1. Ca1 Ir1 O6 Sr2 (P2$_1$/c): r²SCAN elastic stiffness constant C$_{46}$ 5.1 GPa